Simulation summary

Crystal & Symmetry & System & Theory & Energy of the lowest bright exciton [eV] \\
\hline
PtSeSO8 & #8 & +1.6% biaxial strain in the (010) plane & HSE06+BSE & 2.805 \\